| crystal | symmetry | theory | result |
|---|---|---|---|
| NbWGe₂Si₂ | P4mm, no. 99 | MS-PBEl | conventional cell volume (6 atoms) 88.41 Å³; volume per atom 14.73 Å³ |
| NaLi₂CuO₂ | I4mm, no. 107 | MACE-MPA-0 (machine-learned potential) | unit cell volume 145.4 Å³; number of atoms in the cell 12 |